crystal & space group & system & theory & remark & result \\
\hline
Mg9Ge5 & R-3 & - & DFT-r2SCAN & - & electron DOS mass m$_{de}$ 0.49 m_e; conduction-band effective DOS at 300 K 8.6e+18 per cm³; energy of the next conduction band above the lowest one 0.11 eV; effective mass of holes 0.23 m_e; hole DOS mass m$_{dh}$ 0.44 m_e; N$_v$ at 300 K 7.3e+18 per cm³ \\
Ag$_3$BiS$_3$ & R3c & - & DFT-HSE06 & - & calculated minimum vertical gap between the valence and conduction bands 2.19 eV; calculated fundamental gap including spin–orbit effects 1.28 eV; calculated E$_g$^dir (with SOC) 1.69 eV \\
Y$_5$Si$_4$ & P4$_1$2$_1$2 & - & DFT-r2SCAN & - & net spin moment 0.1 μB per atom \\
CaFeO2Cl & C2/m & at 600 K & r2SCAN+U & - & κ$_{ph}$ ∥ a 2.9 W/(m K); κ$_L$,b 3.5 W/(m K); κ$_L$ along c 1.4 W/(m K) \\
VMnGa & I4mm & +0.75% uniaxial strain along [001] & MN15-L & - & density of states within about 0.2 eV of the Fermi energy 0.932 states/eV per atom; average Fermi velocity 2.470 10⁵ m/s \\
TiAgCu$_4$ & F$\bar{4}$3m & strained +4.5% in shear between [001] and [110] & DFT-PBEsol & without LO-TO splitting & highest-frequency Γ mode without LO–TO splitting 371 1/cm \\
HfSnSe$_4$ & P2/m & - & r2SCAN+rVV10 & - & Pugh's ratio B/G 1.76; speed of sound (longitudinal) 2.98 km s⁻¹; shear wave velocity 1.69 km s⁻¹; average speed of sound 1.88 km s⁻¹; Debye temperature θ$_D$ 189 K; lower limit of lattice thermal conductivity 0.40 W/(m K) \\
KSrNb$_2$O$_6$F & Immm & T = 300 K & DFT-r2SCAN & - & cubic anharmonicity of the forces at classical thermal amplitudes as a percentage of the harmonic term 15; percentage contribution of four-phonon processes to the scattering of heat-carrying phonons 14; coherences' conductivity κ$_C$ as a percentage of total lattice thermal conductivity 21 \\
BiNb$_3$O$_9$ & P2$_1$/m & - & DFT-r2SCAN & - & Bi 6s orbital occupancy per atom 1.8; DOS-weighted average of E − E$_{VBM}$ over occupied Bi 6s states -7.92 eV; Bi 6p orbital occupancy per atom 1.1; DOS-weighted average of E − E$_{VBM}$ over occupied Bi 6p states -3.85 eV; Nb 4d orbital occupancy per atom 2.5; DOS-weighted average of E − E$_{VBM}$ over occupied Nb 4d states -3.88 eV \\
Al4PAs3 & P3m1 & - & DFT-PBEsol & without LO-TO splitting & highest-frequency Γ mode without LO–TO splitting 429 1/cm \\
pyrochlore scandium disilicate & - & conduction-band electrons & r2SCAN + spin-orbit coupling & - & peak thermoelectric power factor per relaxation time at 300 K 30 ×10¹⁰ W/(m K² s); peak thermoelectric power factor per relaxation time at 600 K 35 ×10¹⁰ W/(m K² s); peak thermoelectric power factor per relaxation time at 900 K 37 ×10¹⁰ W/(m K² s) \\
Mg3ZnTe4 & P-43m & Zn on Te's site & DFT-HSE06 & further charges may be stable & (+2/+1) double donor level above the valence band 1.43 eV; (+2/+1) double donor level below the conduction band 1.39 eV; (+1/0) donor level above the valence band 1.53 eV; (+1/0) donor level below the conduction band 1.30 eV; (0/-1) acceptor level above the valence band 2.37 eV; (0/-1) acceptor level below the conduction band 0.45 eV \\
Gd$_2$OS$_2$ & P2$_1$/c & - & r2SCAN shifted to the HSE06 gap & - & E$_{onset}$ (direct absorption, α = 1/μm) 3.56 eV; calculated excess of the optical onset over the energy gap 0.10 eV; E$_{onset}$ (direct absorption, α = 10/μm) 3.96 eV; direct absorption coefficient at 589 nm 0.00 per μm; ideal solar cell efficiency for a 0.5 μm thick absorber with direct absorption only 1.0 % \\
NbPd6Au5 & Cmmm & (001) surface & RPBE & - & surface energy σ 0.9 J m-2 \\
Sr2BN2F & Pnma & La on Sr's site, site 4c at 0.03 0.25 0.16, in the growth that favours it most & r2SCAN with HSE06 band edges & - & formation energy at the VBM for charge state +1 -2.22 eV \\
K$_2$Ba$_3$Bi$_3$ & P6$_3$/mcm & - & r2SCAN+rVV10 & - & incompressibility 23 GPa \\